{"compound": "RuPtGe2Si2", "space_group": "R-3m", "method": "GGA-PBEsol", "cell volume V (hexagonal axes, 18 atoms) [Å³]": 293.5, "volume per atom [Å³]": 16.31}
{"compound": "cesium rubidium tin bromide (CsRbSn2Br6)", "space_group": "P4/mmm", "method": "SevenNet-0 (machine-learned potential)", "unit cell volume [Å³]": 811.1, "number of formula units Z": 2, "volume per atom [Å³]": 40.55}
{"compound": "RbFe2Se3", "space_group": "Cmcm", "method": "r²SCAN", "unit cell volume [Å³]": 651.6, "number of atoms in the cell": 24, "volume per atom [Å³]": 27.15}
{"compound": "indium gallium aluminum nitride (In2Ga4AlN7)", "space_group": "Imm2", "method": "r2SCAN+rVV10", "unit cell volume [Å³]": 342.9, "number of formula units Z": 2}